DFT results

| Crystal | Case | Functional | Remark | σ of the vertical level E − EV over sites, q = +3 → +2 [eV] | σ of the vertical level E − EV over sites, q = +2 → +1 [eV] | σ of the vertical level E − EV over sites, q = +1 → +2 [eV] | σ of the vertical level E − EV over sites, q = +1 → 0 [eV] | σ of the vertical level E − EV over sites, q = 0 → +1 [eV] |
|---|---|---|---|---|---|---|---|---|
| glassy Si₀.₄₂₈₆N₀.₅₇₁₄ | Ruᵢ center | hybrid DFT (HSE06) | this method missed its lab check in oxides; a learned potential made the glass | 0.35 | 0.35 | 0.32 | 0.48 | 0.52 |